[Meep, on r2SCAN+U with the gap of HSE06] Cu5O2(AsO4)2 (space group P-1): polarization contrast ratio of the wire grid at a wavelength of 365 nm = 0.8 dB, wire grid polariser transmission at 365 nm = 94 %